First-principles data

| compound | space group | functional | result |
|---|---|---|---|
| YAg2Sn | Pmmn | r2SCAN | ε_2^inter(3 eV) 11; ε_2^inter(5 eV) 8.7 |
| RhPtCuSn | #216 | r2SCAN | ε_2^inter(3 eV) 9.3; ε_2^inter(5 eV) 6.8 |
| SrAg₂Sb₂ | #129 | r2SCAN+rVV10 | ε_2^inter(3 eV) 16; ε_2^inter(5 eV) 6.0 |
| SmMnSi | P4/nmm | r2SCAN | ε_2^inter(0.5 eV) 27; ε_2^inter(0.75 eV) 26; ε_2^inter(1 eV) 25; ε_2^inter(1.25 eV) 23; ε_2^inter(1.5 eV) 22; ε_2^inter(2 eV) 21 |
| Sc₄RuPd₂In | #166 | r2SCAN | ε_2^inter(0.5 eV) 93; ε_2^inter(0.75 eV) 37; ε_2^inter(1 eV) 21; ε_2^inter(1.25 eV) 11; ε_2^inter(1.5 eV) 8.2; ε_2^inter(2 eV) 10 |
| Mg₃In₃Sn | #176 | r2SCAN | ε_2^inter(0.5 eV) 264; ε_2^inter(0.75 eV) 155; ε_2^inter(1 eV) 93; ε_2^inter(1.25 eV) 56; ε_2^inter(1.5 eV) 35; ε_2^inter(2 eV) 14 |
| Ir₂In₃ | #71 | r2SCAN | ε_2^inter(0.5 eV) 32; ε_2^inter(0.75 eV) 60; ε_2^inter(1 eV) 29; ε_2^inter(1.25 eV) 20; ε_2^inter(1.5 eV) 17; ε_2^inter(2 eV) 9.8 |
| Heusler Fe₂TiSn | - | r2SCAN | ε_2^inter(0.5 eV) 54; ε_2^inter(0.75 eV) 38; ε_2^inter(1 eV) 35; ε_2^inter(1.25 eV) 24; ε_2^inter(1.5 eV) 20; ε_2^inter(2 eV) 15 |
| CaNi₅Sb₃ | #63 | r2SCAN | ε_2^inter(0.5 eV) 68; ε_2^inter(0.75 eV) 47; ε_2^inter(1 eV) 37; ε_2^inter(1.25 eV) 27; ε_2^inter(1.5 eV) 19; ε_2^inter(2 eV) 14 |
| Zr₄GaSb | #124 | r2SCAN | ε_2^inter(3 eV) 14; ε_2^inter(5 eV) 9.5 |
| Ba₂Pd₂In | #43 | r2SCAN | ε_2^inter(3 eV) 7.9; ε_2^inter(5 eV) 4.6 |
| LaAuAl | Pnma | r2SCAN | ε_2^inter(0.5 eV) 52; ε_2^inter(0.75 eV) 35; ε_2^inter(1 eV) 39; ε_2^inter(1.25 eV) 30; ε_2^inter(1.5 eV) 21; ε_2^inter(2 eV) 21 |
| LaCu₉Al₄ | #140 | r2SCAN | ε_2^inter(0.5 eV) 108; ε_2^inter(0.75 eV) 67; ε_2^inter(1 eV) 43; ε_2^inter(1.25 eV) 24; ε_2^inter(1.5 eV) 20; ε_2^inter(2 eV) 16 |
| Ba₂MgGa₃ | #8 | r2SCAN | ε_2^inter(0.5 eV) 32; ε_2^inter(0.75 eV) 17; ε_2^inter(1 eV) 16; ε_2^inter(1.25 eV) 23; ε_2^inter(1.5 eV) 26; ε_2^inter(2 eV) 24 |
| LaAuGaAl₂ | #44 | r2SCAN | ε_2^inter(3 eV) 17; ε_2^inter(5 eV) 7.5 |
| BaIr₂GaB | #107 | r2SCAN | ε_2^inter(3 eV) 16; ε_2^inter(5 eV) 5.6 |
| TiVMo₂ | #216 | r2SCAN | ε_2^inter(0.5 eV) 136; ε_2^inter(0.75 eV) 85; ε_2^inter(1 eV) 48; ε_2^inter(1.25 eV) 29; ε_2^inter(1.5 eV) 25; ε_2^inter(2 eV) 27 |
| Ti₄GeSiC₂ | #187 | r2SCAN | ε_2^inter(0.5 eV) 32; ε_2^inter(0.75 eV) 23; ε_2^inter(1 eV) 22; ε_2^inter(1.25 eV) 21; ε_2^inter(1.5 eV) 19; ε_2^inter(2 eV) 18 |
| Mg4AlSn | P4/mmm | r2SCAN | ε_2^inter(0.5 eV) 24; ε_2^inter(0.75 eV) 12; ε_2^inter(1 eV) 4.9; ε_2^inter(1.25 eV) 2.6; ε_2^inter(1.5 eV) 2.4; ε_2^inter(2 eV) 19 |
| Y4SnSeS2 | P2/m | r2SCAN | ε_2^inter(0.5 eV) 39; ε_2^inter(0.75 eV) 22; ε_2^inter(1 eV) 13; ε_2^inter(1.25 eV) 9.0; ε_2^inter(1.5 eV) 8.0; ε_2^inter(2 eV) 8.2 |
| Mg₂Rh₂Ga | #127 | r2SCAN | ε_2^inter(3 eV) 14; ε_2^inter(5 eV) 7.9 |
| LaMn2P2 | I4/mmm | r2SCAN | ε_2^inter(3 eV) 12; ε_2^inter(5 eV) 8.2 |
| LaNi₂B | #180 | r2SCAN | ε_2^inter(3 eV) 13; ε_2^inter(5 eV) 7.0 |
| MgPd₂Au₅ | #55 | r2SCAN | ε_2^inter(0.5 eV) 77; ε_2^inter(0.75 eV) 65; ε_2^inter(1 eV) 41; ε_2^inter(1.25 eV) 28; ε_2^inter(1.5 eV) 21; ε_2^inter(2 eV) 13 |